At the r2SCAN+rVV10 level, SrPdSb (I41md) shows a unit cell volume (12 atoms) of 320.5 Å³. At the r2SCAN+rVV10 level, Cs2CuInCl6 (P63mc) shows a unit cell volume (20 atoms) of 537.6 Å³. According to r2SCAN, BaSiI (I-42m) has a unit cell volume of 965.0 Å³ and a number of atoms in the cell of 24. At the r2SCAN level, Cu2Hg2Be3SiTe8 (C2) shows a unit cell volume of 858.9 Å³, a number of formula units Z of 2 and a volume per atom of 26.84 Å³. At the MACE-MPA-0 (machine-learned potential) level, ZnSnCl6 (R-3) shows a unit cell volume (hexagonal axes, Z = 3) of 604.8 Å³ and a volume per atom of 25.20 Å³. At the HSE06 level, NaScTi2O6 (Pmn21) shows a unit cell volume (40 atoms) of 414.4 Å³. At the r2SCAN level, ScMoGe (P4/nmm) shows a unit cell volume (6 atoms) of 106.0 Å³. According to r2SCAN, FeNi12Zn3 (P4/mmm) has a unit cell volume (16 atoms) of 175.5 Å³ and a volume per atom of 10.97 Å³. At the r2SCAN level, cadmium oxide (CdO) (R3m) shows a unit cell volume (hexagonal axes, 18 atoms) of 297.3 Å³. At the LDA level, GaBN2 (P-4m2) shows a unit cell volume of 33.48 Å³ and a number of atoms in the cell of 4. According to r2SCAN+U, aluminum vanadate (AlVO4) (I-4) has a unit cell volume of 243.0 Å³, a number of formula units Z of 2 and a volume per atom of 20.25 Å³. According to HSE06, Ba2NbN3 (C2/c) has a unit cell volume (Z = 8) of 962.5 Å³.